First-principles data

Within r2SCAN+rVV10, PtCu2P2 (Cmc21) is found to have a unit cell volume (Z = 32) of 2262 Å³.